First-principles data

Ag₃PbSeI₃ (R3m)
functional: HSE06 with spin-orbit coupling
share of the conduction edge's spins on one axis in HSE06: 50 %
spin splitting at the conduction edge in HSE06: 172 meV
band gap with spin-orbit coupling in HSE06: 1.27 eV
spin splitting at the valence edge in HSE06: 107 meV
Rashba coefficient of the conduction edge in HSE06: 1.92 eV Å
Rashba coefficient of the valence edge in HSE06: 0.00 eV Å

rhombohedral double perovskite Pb₂ScTaO₆
functional: HSE06 with spin-orbit coupling
share of the conduction edge's spins on one axis in HSE06: 82 %
spin splitting at the conduction edge in HSE06: 14 meV
band gap with spin-orbit coupling in HSE06: 3.73 eV
share of the valence edge's spins on one axis in HSE06: 91 %
spin splitting at the valence edge in HSE06: 6 meV
Rashba coefficient of the conduction edge in HSE06: 0.34 eV Å

rhombohedral PbZrO₃ (R3c)
functional: HSE06 with spin-orbit coupling
share of the conduction edge's spins on one axis in HSE06: 71 %
spin splitting at the conduction edge in HSE06: 16 meV
band gap with spin-orbit coupling in HSE06: 3.85 eV
share of the valence edge's spins on one axis in HSE06: 93 %
spin splitting at the valence edge in HSE06: 8 meV
Rashba coefficient of the conduction edge in HSE06: 0.36 eV Å